LDA gives La2Co7PtSi2 (C2/m) (remark: another spin order may be lower) a magnetic moment of 4.68 μB per formula unit.
r²SCAN predicts that Ba3Al2P4 (Pnma) has a magnetic moment of 0.00 μB per formula unit.
HSE gives MnTiVS4 (Cm) (remark: other calculations of this phase find no net moment) a magnetic moment of 3.39 μB per formula unit.
r2SCAN+rVV10 gives Sn3Ge2Sb2Te8 (P-3m1) a magnetic moment of 0.00 μB per formula unit.
r²SCAN gives RaUN2 (R-3m) (remark: the magnetic order is undecided) a magnetic moment of 0.31 μB per formula unit.
HSEsol predicts that Cu7HgIn8Te16 (I-4) has a magnetic moment of 0.00 μB per formula unit.
r²SCAN predicts that ZnPSeS2 (C2/m) has a magnetic moment of 0.00 μB per formula unit.
LDA gives Sb2FeGaO6 (R3) (remark: not the ground state) a magnetic moment of 5.0 μB per formula unit.
r2SCAN+rVV10 gives NaGaOSe (Pmc2_1) a magnetic moment of 0.00 μB per formula unit.
r2SCAN+rVV10 gives Cs3PtF (R-3c) a magnetic moment of 0.00 μB per formula unit.
N12 gives CuNiO2 (C2/m) (remark: other calculations of this phase find no net moment) a magnetic moment of 1.00 μB per formula unit.
r2SCAN+rVV10 gives LiPmSb2 (P4/nmm) (remark: 4f moments left out) a magnetic moment of 0.00 μB per formula unit.
r2SCAN+rVV10 predicts that In7Te8Cl5 (P321) has a magnetic moment of 0.00 μB per formula unit.
r2SCAN+rVV10 predicts that MnP-type WP (Pnma) has a magnetic moment of 0.00 μB per formula unit.
r²SCAN predicts that Na6(C2)(CN2)2 (C2/m) has a magnetic moment of 0.00 μB per formula unit.
LDA gives ScMoMnCo (P4mm) (remark: another spin order may be lower) a magnetic moment of 0.82 μB per formula unit.